formula, symmetry, method, result
monoclinic CsAlH₅As₃O₁₂, #9, r2SCAN meta-GGA, EFG Vzz (Cs) 11.5 ×10²¹ V/m²; asymmetry parameter η of the Cs EFG tensor 0.60; Cs quadrupolar coupling magnitude 0.953 MHz; highest nuclear quadrupole resonance frequency of cesium 0.197 MHz; EFG Vzz (Al) 0.75 ×10²¹ V/m²; asymmetry parameter η of the Al EFG tensor 0.83
cubic Rb₂CaGeI₆, #225, r2SCAN+rVV10, EFG Vzz (Rb) 0.00 ×10²¹ V/m²; EFG Vzz (Ca) 0.00 ×10²¹ V/m²; EFG Vzz (Ge) 0.00 ×10²¹ V/m²; EFG Vzz (I) 28.5 ×10²¹ V/m²; asymmetry parameter η of the I EFG tensor 0.00; I quadrupolar coupling magnitude 475 MHz
Eu2O2(CN2), P-3m1, r2SCAN meta-GGA, EFG Vzz (N) 1.47 ×10²¹ V/m²; asymmetry parameter η of the N EFG tensor 0.00; N quadrupolar coupling magnitude 0.728 MHz; highest nuclear quadrupole resonance frequency of nitrogen 0.546 MHz
monoclinic Zn₂Si₂AsP₃, #5, r2SCAN meta-GGA, EFG Vzz (As) -13.9 ×10²¹ V/m²; asymmetry parameter η of the As EFG tensor 0.81; As quadrupolar coupling magnitude 105 MHz; highest nuclear quadrupole resonance frequency of arsenic 57.8 MHz
trigonal Ce₆CdSi₂S₁₄, #143, r2SCAN meta-GGA, EFG Vzz (Cd) 0.91 ×10²¹ V/m²; asymmetry parameter η of the Cd EFG tensor 0.00
orthorhombic Na₂SiAs₂, #72, r2SCAN meta-GGA, EFG Vzz (Na) 1.15 ×10²¹ V/m²; asymmetry parameter η of the Na EFG tensor 0.73; Na quadrupolar coupling magnitude 2.89 MHz; highest nuclear quadrupole resonance frequency of sodium 1.57 MHz; EFG Vzz (Si) -0.115 ×10²¹ V/m²; asymmetry parameter η of the Si EFG tensor 0.56
tetragonal Ti₈FeCu₃, #123, r2SCAN meta-GGA, EFG Vzz (Fe) 0.86 ×10²¹ V/m²; asymmetry parameter η of the Fe EFG tensor 0.00
tetragonal Cu₂SiTe₄, #111, r2SCAN+rVV10, EFG Vzz (Cu) 0.91 ×10²¹ V/m²; asymmetry parameter η of the Cu EFG tensor 0.51; Cu quadrupolar coupling magnitude 4.83 MHz; highest nuclear quadrupole resonance frequency of copper 2.52 MHz; EFG Vzz (Si) -0.11 ×10²¹ V/m²; asymmetry parameter η of the Si EFG tensor 0.00
orthorhombic Cs₂CoVSe₄, #70, r2SCAN+rVV10, EFG Vzz (Se) 4.25 ×10²¹ V/m²; asymmetry parameter η of the Se EFG tensor 0.26
Y5Fe2B6, R-3m, r2SCAN meta-GGA, EFG Vzz (Fe) 0.94 ×10²¹ V/m²; asymmetry parameter η of the Fe EFG tensor 0.00; EFG Vzz (B) 0.39 ×10²¹ V/m²; asymmetry parameter η of the B EFG tensor 0.30; B quadrupolar coupling magnitude 0.383 MHz; highest nuclear quadrupole resonance frequency of boron 0.194 MHz
orthorhombic La₂IrAg, #62, r2SCAN meta-GGA, EFG Vzz (La) 6.71 ×10²¹ V/m²; La quadrupolar coupling magnitude 33.4 MHz; highest nuclear quadrupole resonance frequency of lanthanum 6.69 MHz; EFG Vzz (Ag) 2.76 ×10²¹ V/m²; asymmetry parameter η of the Ag EFG tensor 0.23
tetragonal Sr₂Pt₃AuGe₄, #115, r2SCAN meta-GGA, EFG Vzz (Sr) 0.95 ×10²¹ V/m²; asymmetry parameter η of the Sr EFG tensor 0.83; Sr quadrupolar coupling magnitude 6.98 MHz; highest nuclear quadrupole resonance frequency of strontium 1.10 MHz